Simulation summary

crystal & space group & case & theory & mean frequency-normalised phonon broadening at 300 K from Boltzmann transport using an ML force field with one element's atomic mass artificially changed [%] \\
\hline
Rb2Si2Te2S3 & P213, No. 198 & temperature: 300, mass of: Rb, mass: 132.9 & Boltzmann equation in PET-MAD, on a structure that the potential relaxed and DFT didn't, with Rb's mass set to 132.9 & 12.66 \\